| Formula | Symmetry | Functional | Remark | Result |
|---|---|---|---|---|
| CuReN2 | P-6m2 | r²SCAN | - | net magnetic moment 0.00 μB/formula unit |
| Fe$_{6}$Co$_{4}$NiPd | C2/m | SCAN+rVV10 | another spin order may be lower | total magnetization per formula unit 25.94 Bohr magnetons |
| Ba$_{3}$BVO$_{7}$ | P6$_{3}$mc | r²SCAN | - | total spin moment per formula unit 0.00 μB |
| SiO2 | C2/m | r2SCAN+rVV10 | - | total magnetization per formula unit 0.00 Bohr magnetons |
| AgGaSnS$_{4}$ | I$\bar{4}$ | r²SCAN | - | total magnetic moment 0.00 μB per formula unit |
| OsFe$_{2}$Pt | P4/mmm | AM05 | - | magnetic moment 0.00 μB per formula unit |
| Mg$_{2}$In$_{3}$ | Cmmm | r2SCAN+rVV10 | - | net moment 0.00 μB/formula unit |
| Ba$_{2}$CeTiO$_{6}$ | Fm$\bar{3}$m | GGA-PBEsol | - | magnetic moment 0.00 μB per formula unit |
| Ag$_{3}$GeBr$_{2}$F$_{6}$ | C2/m | r²SCAN | - | net moment per formula unit 0.74 μB |
| hexagonal InGaO3 | P63/mmc | r²SCAN | - | net magnetic moment 0.00 μB/formula unit |
| GeCr$_{2}$SiTe$_{6}$ | R3 | DFT-LDA | another spin order may be lower | total spin moment per formula unit 5.97 μB |
| SrH2 | P6/mmm | HSEsol | - | net moment 0.00 μB/formula unit |